Computed values

With r²SCAN+SOC, we obtain for n-type carriers in CaSn(BO3)2 [R-3] an absolute Seebeck coefficient S(T = 600 K) at doping level N = 1e+18 cm⁻³ of -548 uV/K, an absolute Seebeck coefficient S(T = 600 K) at doping level N = 1e+19 cm⁻³ of -352 uV/K, an absolute Seebeck coefficient S(T = 600 K) at doping level N = 1e+20 cm⁻³ of -169 uV/K and an absolute Seebeck coefficient S(T = 600 K) at doping level N = 1e+21 cm⁻³ of -58 uV/K. Calculations on interstitial H in ZnAlPSe [R3m] (Δμ at the growth limit of lowest defect ΔH_f) with r²SCAN with HSE06 band edges yield an E_f(q = +1, E_F = E_VBM) of 0.83 eV and an E_f(q = -1, E_F = E_VBM) of 3.78 eV. Calculations on a (10-10) slab of beta-sodium azide (thickness t = 10.5 Å) with HSE yield a calculated band gap of 2.66 eV. Calculations on Ba4AlSbO8 [Cmmm] with r²SCAN yield a bulk modulus K of 104 GPa. Calculations on LaNiGe [P4/nmm] with vdW-DF3-opt1 yield an electronic DOS in a window of about ±0.2 eV centered on the Fermi energy of 0.851 states/eV per atom. Calculations on ZrAt2Cl [Cmcm] with r²SCAN+rVV10 yield a wavelength of the dip in R(λ) of 710 nm and a dip reflectance of 13 %. With r²SCAN+rVV10, we obtain for KCrP2Se7 [C2] a mean atomic volume of 27.0 Å3/atom. With r²SCAN with HSE06 band edges, we obtain for an Ag-on-K antisite in KAgO [I4/mmm] (Δμ at the growth limit of lowest defect ΔH_f) an E_f(q = 0, E_F = E_VBM) of 0.98 eV, an E_f(q = -1, E_F = E_VBM) of 4.05 eV and an E_f(q = -2, E_F = E_VBM) of 7.06 eV. With r²SCAN, we obtain for NaAc(SO4)2 [P-1] an avg. Bader vol. (Na) of 9.2 Å³, an avg. Bader vol. (Ac) of 20.4 Å³, an avg. Bader vol. (S) of 3.4 Å³ and an avg. Bader vol. (O) of 15.4 Å³. With r²SCAN, we obtain for a (10-10) slab of Sc3AgGa2 [P-3m1] a surface energy of 1.38 J/m2. Calculations on Sc6MgZn5 [Immm] with r²SCAN yield an elastic tensor component C11 of 157 GPa, an elastic tensor component C12 of 55.9 GPa, an elastic tensor component C13 of 13.9 GPa, an elastic tensor component C22 of 106 GPa, an elastic tensor component C23 of 61.3 GPa and an elastic tensor component C33 of 154 GPa. Calculations on magnesium selenide [P6_3/m] (absolute temperature 300 K) with r²SCAN+rVV10 yield a phonon thermal conductivity along the a axis of 2.8 W/(m·K), a lattice thermal conductivity along [010] of 2.8 W/(m·K) and a lattice thermal conductivity along [001] of 6.8 W/(m·K). With r²SCAN, we obtain for Pd4Cu3Zn2 [P-3m1] an unscreened plasma frequency of 6.28 eV, a root mean square (RMS) electron velocity on the Fermi surface of 8.17 ×10⁵ m/s, a ρλ of 10.5 ×10⁻¹⁶ Ω m², a minimum plasma energy ħω_p of 5.96 eV, a maximum Drude plasma frequency of 6.44 eV and an electrical resistivity times electron mean free path (ρ·λ) for transport along the best axis of 10.2 ×10⁻¹⁶ Ω m². With r²SCAN+U, we obtain for Na2CuTiO4 [C2/m] a largest atom-resolved magnetic moment of 0.68 Bohr magnetons, a J_s of 0.00 T and a FM stabilisation energy against the most favourable competing order of -0.6 meV per magnetic atom. With r²SCAN+rVV10, we obtain for AlCrSe3 [Cmc2_1] an elastic tensor component C44 of 6.5 GPa, an elastic tensor component C55 of 39.5 GPa and an elastic tensor component C66 of 14.9 GPa. With r²SCAN, we obtain for Sr3Th2NpN6 [C2/m] an E_hull of 9 meV per atom, an E_coh of 5.67 eV atom⁻¹, a density of 8.15 g/cm³ and a formation energy with SOC of -1.484 eV atom⁻¹.